{"compound": "Co5Al6", "space_group": "Immm", "system": "(001) surface, ending in Co over CoAl2", "method": "DFT (r2SCAN)", "displacement of surface cobalt atoms away from the middle of the slab [Å]": -0.05}
{"compound": "(110) CoSn2 surface", "space_group": "I4/mcm", "system": "a half-occupied layer of Sn termination above Sn", "method": "DFT (r2SCAN)", "displacement of surface tin atoms away from the middle of the slab [Å]": -0.10}
{"compound": "YbMo2Al4", "space_group": "I4/mmm", "system": "(101) surface, ending in 2 Al over Mo", "method": "DFT (r2SCAN)", "displacement of surface aluminum atoms away from the middle of the slab [Å]": 0.02}
{"compound": "(110) CuO4W surface", "space_group": "P-1", "system": "O termination above WO", "method": "DFT (r2SCAN)", "displacement of surface oxygen atoms away from the middle of the slab [Å]": 0.47}
{"compound": "(001) PtSiTm surface", "space_group": "Pnma", "system": "PtSi termination above Tm", "method": "DFT (r2SCAN)", "displacement of surface silicon atoms away from the middle of the slab [Å]": -0.03, "displacement of surface platinum atoms away from the middle of the slab [Å]": -0.30}
{"compound": "(11-1) C4H8K2N4NiO10 surface", "space_group": "P21/c", "system": "O (out of CHON) termination above a half-occupied layer of C2O2, H2O2, KHO2N, C, CHN (out of CHON) and KHO", "method": "r2SCAN+U+rVV10", "displacement of surface oxygen atoms away from the middle of the slab [Å]": -0.33}
{"compound": "NiRuF6", "space_group": "R-3", "system": "(01-12) surface, ending in half a plane of F over 2 F, NiRu, 2 F, 2 F and 2 F", "method": "r2SCAN+U", "displacement of surface fluorine atoms away from the middle of the slab [Å]": 0.00}
{"compound": "(110) HgK2O2 surface", "space_group": "I4/mmm", "system": "HgK2O2 termination above HgK2O2", "method": "DFT (r2SCAN)", "displacement of surface potassium atoms away from the middle of the slab [Å]": -0.01, "displacement of surface mercury atoms away from the middle of the slab [Å]": -0.04, "displacement of surface oxygen atoms away from the middle of the slab [Å]": -0.05}
{"compound": "(012) ordered Sb2Se2.25S0.75 surface", "space_group": "P-1", "system": "SeS termination above 4 Sb", "method": "r2SCAN+rVV10", "displacement of surface selenium atoms away from the middle of the slab [Å]": -0.06, "displacement of surface sulfur atoms away from the middle of the slab [Å]": -0.22}
{"compound": "W3Al", "space_group": "Pm-3n", "system": "(110) surface, ending in half a plane of Al over W", "method": "DFT (r2SCAN)", "displacement of surface aluminum atoms away from the middle of the slab [Å]": -0.10}
{"compound": "(10-2) F2NbS2 surface", "space_group": "P-1", "system": "a half-occupied layer of S termination above a half-occupied layer of S and F", "method": "r2SCAN+rVV10", "displacement of surface sulfur atoms away from the middle of the slab [Å]": -0.06}
{"compound": "luzonite Ga3AlAs4", "space_group": "P-43m", "system": "(100) surface, ending in half a plane of Ga over 2 As", "method": "DFT (r2SCAN)", "displacement of surface gallium atoms away from the middle of the slab [Å]": -1.17}
{"compound": "(001) tetragonal spinel LiNbO4Zn surface", "system": "a half-occupied layer of Zn termination above O", "method": "DFT (r2SCAN)", "displacement of surface zinc atoms away from the middle of the slab [Å]": -0.58}
{"compound": "Zn2TiO4", "space_group": "Imma", "system": "(101) surface, ending in half a plane of Zn over Zn and 4 O", "method": "DFT (r2SCAN)", "displacement of surface zinc atoms away from the middle of the slab [Å]": -0.21}
{"compound": "(001) AsCa2NZn surface", "space_group": "P21/m", "system": "Ca termination above As", "method": "DFT (r2SCAN)", "displacement of surface calcium atoms away from the middle of the slab [Å]": -0.16}
{"compound": "(31-42) B3Ba3InO9 surface", "space_group": "R-3", "system": "Ba (out of Ba3B3O3) termination above O, a half-occupied layer of O, a half-occupied layer of O, Ba2B3O3 (out of Ba3B3O3) and 3 O", "method": "DFT (r2SCAN)", "displacement of surface barium atoms away from the middle of the slab [Å]": -0.11}
{"compound": "T-YTaO4", "space_group": "I41/a", "system": "(112) surface, ending in O over 2 O", "method": "DFT (r2SCAN)", "displacement of surface oxygen atoms away from the middle of the slab [Å]": -0.11}
{"compound": "BaCa2Sb2", "space_group": "P-3m1", "system": "(10-11) surface, ending in Ca over Sb", "method": "r2SCAN+rVV10", "displacement of surface calcium atoms away from the middle of the slab [Å]": -0.16}
{"compound": "(0001) C2Y3 surface", "space_group": "R-3m", "system": "Y termination above C", "method": "r2SCAN+rVV10", "displacement of surface yttrium atoms away from the middle of the slab [Å]": -0.04}
{"compound": "(111) rock-salt AsSc surface", "system": "a half-occupied layer of Sc termination above As", "method": "DFT (r2SCAN)", "displacement of surface scandium atoms away from the middle of the slab [Å]": -0.50}
{"compound": "(111) rock-salt SbSn surface", "space_group": "Fm-3m", "system": "a half-occupied layer of Sn termination above Sb", "method": "r2SCAN+rVV10", "displacement of surface tin atoms away from the middle of the slab [Å]": -0.09}
{"compound": "(100) C15 CaPd2 surface", "system": "a half-occupied layer of Ca termination above 2 Pd", "method": "DFT (r2SCAN)", "displacement of surface calcium atoms away from the middle of the slab [Å]": -0.26}
{"compound": "(100) C5H9Cl5MoNO2 surface", "space_group": "P21", "system": "H termination above H, a half-occupied layer of H, 2 C, a half-occupied layer of H, OH and Cl", "method": "r2SCAN+rVV10", "displacement of surface hydrogen atoms away from the middle of the slab [Å]": -0.14}
{"compound": "(110) Li4NbO4 surface", "space_group": "I4/m", "system": "Li termination above O", "method": "DFT (r2SCAN)", "displacement of surface lithium atoms away from the middle of the slab [Å]": -0.22}
{"compound": "(001) Na2O3Pd surface", "space_group": "C2/m", "system": "a half-occupied layer of Na termination above 3 O", "method": "DFT (r2SCAN)", "remark": "The ionisation energy lies outside the usual range, so it may be wrong", "displacement of surface sodium atoms away from the middle of the slab [Å]": -0.33}
{"compound": "(10-2) delta′-O3SiSr surface", "space_group": "P21/c", "system": "O (out of SrO) termination above Sr (out of SrO) and Si", "method": "DFT (r2SCAN)", "displacement of surface oxygen atoms away from the middle of the slab [Å]": -0.07}
{"compound": "(0001) AsNb surface", "space_group": "P-6m2", "system": "a half-occupied layer of As termination above Nb", "method": "DFT (r2SCAN)", "displacement of surface arsenic atoms away from the middle of the slab [Å]": -0.11}
{"compound": "(001) GeZr3 surface", "space_group": "P42/n", "system": "Zr termination above Zr and ZrGe", "method": "DFT (r2SCAN)", "displacement of surface zirconium atoms away from the middle of the slab [Å]": -0.11}
{"compound": "(102) ordered Mg0.25Cd0.25Zn0.5Se surface", "space_group": "I-42m", "system": "MgCdZn2Se4 termination above MgCdZn2Se4", "method": "r2SCAN+rVV10", "displacement of surface selenium atoms away from the middle of the slab [Å]": 0.16, "displacement of surface cadmium atoms away from the middle of the slab [Å]": -0.46, "displacement of surface zinc atoms away from the middle of the slab [Å]": -0.51, "displacement of surface magnesium atoms away from the middle of the slab [Å]": -0.40}
{"compound": "Mg4Ir7As6", "space_group": "Im-3m", "system": "(100) surface, ending in half a plane of Mg4Ir2 over As", "method": "DFT (r2SCAN)", "displacement of surface magnesium atoms away from the middle of the slab [Å]": -0.12, "displacement of surface iridium atoms away from the middle of the slab [Å]": -0.16}
{"compound": "(010) Ru3Sc2Ta surface", "space_group": "Cmmm", "system": "Sc termination above Ru", "method": "DFT (r2SCAN)", "displacement of surface scandium atoms away from the middle of the slab [Å]": 0.00}
{"compound": "SrRhPt", "space_group": "Imma", "system": "(001) surface, ending in half a plane of Rh over Sr", "method": "DFT (r2SCAN)", "displacement of surface rhodium atoms away from the middle of the slab [Å]": -0.22}